Crystal & Space group & Theory & Remark & Result \\
\hline
ZrNb2Mn8Al & P3m1 & SevenNet-0 (machine-learned potential) & - & unit-cell volume 159.9 Å³; number of atoms in the cell 12; volume per atom 13.32 Å³ \\
tantalum niobium silicide (TaNbSi) & Fmmm & HSE06 & - & unit-cell volume 385.8 Å³; number of formula units Z 8; volume per atom 16.07 Å³ \\
CrB-type ZrSi & - & r²SCAN+rVV10 & - & unit-cell volume (8 atoms) 140.1 Å³; volume per atom 17.51 Å³ \\
Ba2SrSeO6 & Fm-3m & PET-OMAD-S (machine-learned potential) & - & unit-cell volume (40 atoms) 580.5 Å³ \\
Ag2Se & P21/c & PBE & - & unit-cell volume (12 atoms) 261.4 Å³; volume per atom 21.78 Å³ \\
strontium hafnium lead oxide (Sr3HfPb2O9) & Cmmm & PBEsol & - & unit-cell volume (Z = 2) 440.3 Å³; volume per atom 14.68 Å³ \\
K3Ta2AsSe11 & Cc & PBE & - & unit-cell volume 2047 Å³; number of atoms in the cell 68 \\
C40 CrSi2 & P6222 & LDA & - & unit-cell volume (Z = 3) 102.1 Å³; volume per atom 11.34 Å³ \\
SiO & P2_1 & r2SCAN & - & unit-cell volume (40 atoms) 596.8 Å³; volume per atom 14.92 Å³ \\
cobalt germanide (Co3Ge) & Pm-3m & PET-OMat-S (machine-learned potential) & - & unit-cell volume (Z = 1) 45.42 Å³; volume per atom 11.36 Å³ \\
barium strontium magnesium phosphide (BaSrMgP2) & Cmc2_1 & r²SCAN+rVV10 & - & unit-cell volume (Z = 4) 564.2 Å³ \\
lanthanum yttrium aluminum oxide (LaYAl2O6) & R32 & r2SCAN & - & unit-cell volume (hexagonal axes) 315.8 Å³; number of formula units Z 3; volume per atom 10.53 Å³ \\
Pd6CoAl2 & Fmmm & r2SCAN & - & unit-cell volume 511.7 Å³; number of formula units Z 4 \\
Cd8Zn4Se5S3Te4 & P1 & Stillinger-Weber (force field) & - & unit-cell volume 650.3 Å³; number of formula units Z 1; volume per atom 27.10 Å³ \\
MgZnGeSe3S & P1 & r2SCAN & - & unit-cell volume (7 atoms) 170.0 Å³ \\
RbLiMn2P2 & P4/nmm & r²SCAN+rVV10 & - & unit-cell volume (12 atoms) 240.6 Å³; volume per atom 20.05 Å³ \\
CuFe4AlTe8 & P-42m & PBEsol & not the ground state & unit-cell volume 362.1 Å³; number of formula units Z 1 \\
ordered Sc0.75In0.25N & P4/mmm & MACE-MPA-0 (machine-learned potential) & - & unit-cell volume 95.23 Å³; number of atoms in the cell 8; volume per atom 11.90 Å³ \\
lithium cerium germanide (LiCeGe) & P-62m & r2SCAN & - & unit-cell volume (9 atoms) 206.9 Å³ \\
MgSnSiO5 & Amm2 & PET-MAD-S 1.6 (machine-learned potential) & - & unit-cell volume (32 atoms) 356.4 Å³ \\
intermetallic NbCu3Pb10 & I4/m & r2SCAN & - & unit-cell volume (Z = 4) 1410 Å³ \\
SnSi4CGe4 & Cm & GFN1-xTB (tight binding) & - & unit-cell volume 411.3 Å³; number of formula units Z 2; volume per atom 20.56 Å³ \\
potassium titanium sulfide (K4Ti3S14) & C2/c & r²SCAN+rVV10 & - & unit-cell volume (84 atoms) 1961 Å³ \\
Mo2SiP & Imm2 & r2SCAN & - & unit-cell volume 117.6 Å³; number of formula units Z 2 \\